We ran r2SCAN meta-GGA on CrRh6Pd [P4/mmm] and found that its unit-cell volume is 110.2 Å³ and its number of formula units Z is 1.
We ran DFT (PBE) on Ag2FI [R-3m, #166] and found that its unit-cell volume (hexagonal axes) is 248.8 Å³ and its number of formula units Z is 3.
When Mn2NbS6 [C2/m, #12] is calculated with r2SCAN+D3(BJ), the unit cell volume (Z = 2) is 332.2 Å³.
We ran LAK on PbMg2SiAs4 [I-4, #82] and found that its unit-cell volume (16 atoms) is 433.5 Å³.
We ran r2SCAN meta-GGA on Pt3CoFe2 [P2/m, #10] and found that its cell volume V (Z = 1) is 82.51 Å³.
When Zn8Pt2NbTa [C2/m, #12] is calculated with HSE06 hybrid DFT, the conventional cell volume is 361.9 Å³ and the number of atoms in the cell is 24.
When GaZn2V [P4/mmm, #123] is calculated with HSE06 hybrid DFT, the unit cell volume is 55.60 Å³ and the number of formula units Z is 1.
When YScN2 [P3m1] is calculated with PET-OMat-S (machine-learned potential), the volume of the unit cell is 157.4 Å³ and the number of atoms in the cell is 12.
When Ge5S3Se7 [P3m1] is calculated with rev-vdW-DF2, the unit-cell volume is 330.6 Å³, the number of atoms in the cell is 15 and the volume per atom is 22.04 Å³.
When Zr2Si [P-62m, #189] is calculated with DFT (PBEsol), the unit cell volume is 173.3 Å³, the number of formula units Z is 3 and the volume per atom is 19.26 Å³.
We ran PET-OMat-S (machine-learned potential) on InAlGa2AsSb3 [Cm, #8] and found that its volume of the conventional unit cell (16 atoms) is 477.9 Å³ and its volume per atom is 29.87 Å³.
We ran MACE-MPA-0 (machine-learned potential) on FeMnB2 [P21/m, #11] and found that its unit cell volume is 62.41 Å³ and its number of formula units Z is 2.